Calculated properties

r2SCAN run on Ti4AgC3 [P63/mmc] finished: volume of the conventional unit cell = 195.2 Å³, number of atoms in the cell = 16, volume per atom = 12.20 Å³
HSE06 run on NaCuSe2 [I-4m2] finished: volume of the unit cell = 173.4 Å³, number of formula units Z = 2, volume per atom = 21.67 Å³
PBEsol run on LiInF3 [P-1] finished: unit cell volume = 157.1 Å³, number of atoms in the cell = 10
PET-MAD-S 1.6 (machine-learned potential) run on RuSn2 [I4/mcm] finished: conventional cell volume = 234.0 Å³, number of atoms in the cell = 12
r2SCAN run on SnSiO4 [Cc] finished: unit cell volume = 247.2 Å³, number of atoms in the cell = 24, volume per atom = 10.30 Å³
LAK run on ceria (CeO2) [Fm-3m] finished: cell volume V (12 atoms) = 165.7 Å³
PET-OMat-S (machine-learned potential) run on Hg2SnGeP4 [I-4] finished: conventional cell volume (16 atoms) = 396.4 Å³, volume per atom = 24.77 Å³
SevenNet-0 (machine-learned potential) run on Li2TaSbO6 [R3] finished: unit cell volume (hexagonal axes) = 323.3 Å³, number of atoms in the cell = 30
HSE06 run on Zn15Hf16RuO48 [R3] finished: volume of the conventional unit cell (hexagonal axes) = 2782 Å³, number of formula units Z = 3
r2SCAN run on Ni2Pt [P-1] finished: unit cell volume (12 atoms) = 147.8 Å³
EAM (force field) run on Ni2AgAu [P2/m] finished: cell volume = 57.49 Å³, number of atoms in the cell = 4, volume per atom = 14.37 Å³
r2SCAN run on V3Zn2C [P4132] finished: volume of the conventional unit cell = 285.4 Å³, number of formula units Z = 4
r2SCAN+U run on Mg2MoO5 [P-1] finished: volume of the conventional unit cell (16 atoms) = 171.0 Å³
MACE-MPA-0 (machine-learned potential) run on BaMgNi5P2 [P4/mmm] finished: volume of the conventional unit cell = 141.7 Å³, number of atoms in the cell = 9, volume per atom = 15.74 Å³
PBE0-1/3 run on In3GaSb4 [I-42m] finished: volume of the conventional unit cell = 525.7 Å³, number of formula units Z = 2
PBEsol run on PdIn [Pm-3m] finished: volume of the unit cell = 34.14 Å³, number of formula units Z = 1
PBEsol run on rock-salt NaBr [Fm-3m] finished: conventional cell volume (8 atoms) = 207.7 Å³, volume per atom = 25.97 Å³
r2SCAN run on HfZrO [Pmn21] finished: unit-cell volume = 93.36 Å³, number of atoms in the cell = 6
PET-OMat-S (machine-learned potential) run on V3Ni [Pm-3n] finished: volume of the unit cell (Z = 2) = 101.4 Å³
HSE06 run on BeGaAlSe4 [I-4] finished: unit-cell volume = 315.1 Å³, number of formula units Z = 2, volume per atom = 22.51 Å³
r2SCAN run on MgWSiO6 [P312] finished: unit cell volume = 84.06 Å³, number of atoms in the cell = 9, volume per atom = 9.340 Å³
r2SCAN+rVV10 run on Ba2(CN2)BrCl [Cm] finished: unit cell volume (Z = 2) = 355.3 Å³, volume per atom = 25.38 Å³
r2SCAN+U run on CuHfO3 [P63cm] finished: volume of the conventional unit cell (Z = 6) = 339.9 Å³
r2SCAN run on CsRbHfCl2I4 [Cm] finished: unit cell volume = 719.9 Å³, number of atoms in the cell = 18
MACE-MPA-0 (machine-learned potential) run on TiVO4 [P21/c] finished: volume of the conventional unit cell = 126.7 Å³, number of formula units Z = 2
r2SCAN+rVV10 run on NiCu3 [I4/mmm] finished: volume of the unit cell (8 atoms) = 87.96 Å³
rev-vdW-DF2 run on GeBi3GaTe7 [P3m1] finished: volume of the unit cell (12 atoms) = 380.4 Å³, volume per atom = 31.70 Å³
r2SCAN+rVV10 run on Rb2NbBr4Cl2 [I4/mmm] finished: volume of the conventional unit cell = 553.5 Å³, number of atoms in the cell = 18, volume per atom = 30.75 Å³
WC run on InPO4 [P6222] finished: conventional cell volume (18 atoms) = 330.8 Å³, volume per atom = 18.38 Å³
MS2 run on C15 YIr2 [Fd-3m] finished: volume of the unit cell (24 atoms) = 422.0 Å³
r2SCAN run on CuPtSn8 [C222] finished: cell volume = 479.6 Å³, number of atoms in the cell = 20
r2SCAN+rVV10 run on La2V5Sb3 [R-3m] finished: unit cell volume (hexagonal axes, Z = 12) = 2670 Å³